First-principles data

compound	symmetry	theory	remark	result
δ-Al3Ni2	P-3m1	GGA-PBE	-	conventional cell volume (5 atoms) 69.46 Å³; volume per atom 13.89 Å³
PbInZn4Hf6	I4/mmm	r²SCAN	-	volume of the unit cell 461.5 Å³; number of formula units Z 2; volume per atom 19.23 Å³
Cd2SnGeSb4	Ama2	GGA-PBEsol	-	unit cell volume 1044 Å³; number of atoms in the cell 32; volume per atom 32.61 Å³
ScZrSnC	P63mc	r²SCAN	-	conventional cell volume (8 atoms) 145.0 Å³
Al3Co6Y2B	P-6m2	GGA-PBEsol	-	conventional cell volume (Z = 1) 160.8 Å³; volume per atom 13.40 Å³
Sr3ZrTi2O9	P-3m1	GGA-PBEsol	-	volume of the conventional unit cell 188.1 Å³; number of atoms in the cell 15
Li4Mn3SnP4O16	Pm	r2SCAN+U	-	cell volume 319.2 Å³; number of formula units Z 1
Pt4GeSi3	Pm	PET-OMat-S (machine-learned potential)	-	conventional cell volume 125.6 Å³; number of formula units Z 1
Lu5Ni2Sb	I4/mcm	GGA-PBE	-	conventional cell volume 728.0 Å³; number of formula units Z 4
CoBaSi	P4/nmm	GGA-PBEsol	-	unit cell volume (Z = 2) 148.8 Å³
bismuth trisulfide	C2/m	PET-OMat-S+D3(BJ) (machine-learned potential)	-	unit cell volume 255.5 Å³; number of atoms in the cell 10; volume per atom 25.55 Å³
K3Sr2UO6	C2/m	r2SCAN+U	-	conventional cell volume 422.9 Å³; number of atoms in the cell 24; volume per atom 17.62 Å³
HfCa4Ge3O12	P-1	r²SCAN	-	cell volume (20 atoms) 219.7 Å³
Ti4Cu3Ag3	Amm2	HSE	not the ground state	unit cell volume (Z = 2) 314.8 Å³
Pr5As4Te	Immm	r²SCAN	-	unit cell volume (20 atoms) 583.8 Å³
Ba4GeO6	R-3c	r²SCAN	-	cell volume (hexagonal axes) 1137 Å³; number of atoms in the cell 66; volume per atom 17.23 Å³
Nb2Mn4O9	P-3c1	PBE+D3	D3 may have made this false	unit-cell volume 347.4 Å³; number of formula units Z 2; volume per atom 11.58 Å³
Ni4ThLa	Cmmm	r²SCAN	-	unit cell volume 430.1 Å³; number of formula units Z 4
LuSbO3	R3m	GGA-PBEsol	-	conventional cell volume (hexagonal axes) 248.2 Å³; number of formula units Z 3; volume per atom 16.55 Å³
WPS5	C2/c	HSE	-	unit cell volume (28 atoms) 602.9 Å³
Th2PON	P3m1	r²SCAN	-	unit cell volume (5 atoms) 96.75 Å³
RuRh	Pm-3m	GGA-PBEsol	-	cell volume V 27.69 Å³; number of atoms in the cell 2
Au2Ca4Se	P21/m	GGA-PBEsol	-	cell volume V 398.3 Å³; number of atoms in the cell 14
YSr2Ba	P4/mmm	r²SCAN	-	volume of the unit cell 200.9 Å³; number of atoms in the cell 4; volume per atom 50.22 Å³
VLuSe4	I41/amd	SevenNet-0 (machine-learned potential)	-	unit cell volume 653.4 Å³; number of atoms in the cell 24; volume per atom 27.23 Å³
HgAg2SiSe4	I-42m	rev-vdW-DF2	-	unit cell volume (16 atoms) 424.8 Å³; volume per atom 26.55 Å³
YAuK2Cl6	Fm-3m	PET-OMat-S (machine-learned potential)	-	cell volume (40 atoms) 1230 Å³
WHf2C3	I4/mmm	MACE-MPA-0 (machine-learned potential)	-	unit cell volume (12 atoms) 140.6 Å³
CdBa2SeO6	Fm-3m	GGA-PBEsol	-	unit cell volume 541.4 Å³; number of atoms in the cell 40
V3Ta2	Fmmm	MACE-MPA-0 (machine-learned potential)	-	cell volume 311.8 Å³; number of formula units Z 4
Bi3In2Ag2Au3	C2/m	GGA-PBEsol	-	cell volume V 473.2 Å³; number of atoms in the cell 20
Ga4Se3S	P3m1	r2SCAN+D3(BJ)	-	unit cell volume 190.5 Å³; number of formula units Z 1